Task: estimate the r2SCAN result for BaCuSi [P2_13].
Answer: E_f -0.35 eV/atom

Task: estimate the PBE+D4 result for CdCl2 [R-3m] (+1.6% uniaxial strain along [11-20]) (remark: without LO-TO splitting).
Answer: highest Γ-point phonon frequency 220 cm-1

Task: estimate the r2SCAN result for CsBaSb [Pnma].
Answer: E_f -1.01 eV/atom

Task: estimate the SevenNet-0 (machine-learned potential) result for MnSnGe [P4/nmm] (remark: not the ground state).
Answer: bulk modulus B 68 GPa